{"compound": "BaCa intermetallic", "space_group": "#227", "method": "r2SCAN+SOC", "remark": "doubtful", "near-Fermi-level density of states (DOS, window half-width ≈ 0.2 eV) [states/eV per atom]": 1.157, "Fermi velocity averaged over the Fermi surface [10⁵ m/s]": 2.304}
{"compound": "YB6 (yttrium boride)", "space_group": "#221", "system": "Ga on the B site, site fraction 1/24", "method": "r2SCAN", "near-Fermi-level density of states (DOS, window half-width ≈ 0.4 eV) [states/eV per atom]": 0.123}
{"compound": "Ba2Sr3Ca9 intermetallic", "space_group": "#71", "method": "r2SCAN", "electric field gradient asymmetry η at the barium nucleus": 0.15}
{"compound": "VPd2Cu intermetallic", "space_group": "#47", "method": "r2SCAN", "bulk modulus B [GPa]": 172}
{"compound": "Cs12KAu4 intermetallic", "space_group": "#204", "method": "r2SCAN", "shear modulus [GPa]": 1, "Young's modulus [GPa]": 4}
{"compound": "Ti3B4 (titanium boride)", "space_group": "#71", "method": "r2SCAN", "formation enthalpy [eV atom⁻¹]": -1.00}
{"compound": "Li4PaNp3Te8", "space_group": "R-3m", "method": "r2SCAN+rVV10", "formation enthalpy [eV atom⁻¹]": -1.22}
{"compound": "Hf2AlSi2", "space_group": "Immm", "system": "-1.6% biaxial strain in the (010) plane", "method": "r2SCAN+SOC", "near-Fermi-level density of states (DOS, window half-width ≈ 0.2 eV) [states/eV per atom]": 0.368, "E_strain [meV per atom]": 7.515, "average in-plane normal stress (+ tensile, − compressive) [GPa]": -4.592}
{"compound": "amorphous Zr0.1818Al0.1818O0.6364", "system": "Mn on the Zr site", "method": "HSE06", "remark": "this method failed its lab check; a learned potential made the glass", "site-to-site standard deviation of the ε(0/-1) transition level relative to the valence band maximum [eV]": 0.46, "site-to-site standard deviation of the ε(-1/-2) transition level relative to the valence band maximum [eV]": 0.25}
{"compound": "W3Mo", "space_group": "Ama2", "method": "r2SCAN", "electron-phonon resistivity at 300 K [micro-ohm cm]": 14.7}
{"compound": "Sr2Zn6Si3 (strontium zinc silicide)", "space_group": "#189", "method": "r2SCAN", "remark": "metallic, and in good metals electrons carry most of the heat", "K/μ": 1.38, "longitudinal sound velocity [km/s]": 5.10, "speed of sound (transverse waves) [km/s]": 3.10, "Debye velocity [km/s]": 3.43, "T_Debye [K]": 381, "lower limit of lattice thermal conductivity [W/(m·K)]": 0.88}
{"compound": "Gd2Au", "space_group": "Pnma", "method": "r2SCAN", "C11 [GPa]": 74.4, "C12 [GPa]": 41.7, "C13 [GPa]": 52.2, "C22 [GPa]": 92.1, "C23 [GPa]": 50.2, "C33 [GPa]": 98.5}
{"compound": "I4/mmm TaNi2(001) on P-3m1 CaMg2N2(0001)", "method": "r2SCAN+rVV10 with HSE06 band edges", "remark": "this method failed a lab check: a barrier's change between two metals on one substrate", "n-type SBH [eV]": 1.76, "p-type SBH [eV]": 1.55}
{"compound": "HgIn2NpCl6 (mercury indium neptunium chloride)", "space_group": "#146", "method": "r2SCAN+rVV10", "energy above the convex hull [meV per atom]": 172, "E_coh [eV atom⁻¹]": 3.32, "ρ_calc [g cm⁻³]": 4.22, "SOC-corrected formation energy [eV atom⁻¹]": -1.427}
{"compound": "orthorhombic tridymite (SiO2)", "space_group": "#20", "system": "biaxially strained by +1% in the (001) plane, cell otherwise fixed", "method": "DD-RSH-CAM", "theoretical electronic band gap [eV]": 11.00, "experiment": "unstrained SiO2 (phase not stated): band gap 9.0 eV (300 K)"}
{"compound": "InGa3PAs3", "space_group": "#38", "method": "r2SCAN", "formation enthalpy [eV atom⁻¹]": -0.41}